* Rb$_{3}$YAc$_{2}$Te$_{6}$ (C2/m, no. 12): r²SCAN+rVV10 E$_{f}$ -1.72 eV per atom
* LaBiSc2O6 (R3, #146): HSE06 E$_{f}$ -3.02 eV per atom
* V$_{6}$IrSi (Pm$\bar{3}$, no. 200): r2SCAN E$_{f}$ -0.52 eV per atom
* Au2SiSe3 (Cmc21): PET-OMAD-S (machine-learned potential) E$_{f}$ -0.14 eV per atom
* LiLaNCl (R3m): AM05 E$_{f}$ -1.60 eV per atom
* K3UBr6 (P21/c, #14): r²SCAN+U E$_{f}$ -1.93 eV per atom
* AgInSe$_{2}$O$_{8}$ (C2/m, no. 12): optB86b-vdW (remark: doubtful: it includes the strain energy of another functional's geometry) E$_{f}$ -0.83 eV per atom
* PdZrTe$_{3}$ (P2$_{1}$/m, no. 11): r²SCAN+rVV10 E$_{f}$ -0.70 eV per atom